DFT results

r²SCAN gives orthorhombic ZrIrAl in Amm2, No. 38 a unit-cell volume of 405.4 Å³ and a number of atoms in the cell of 24.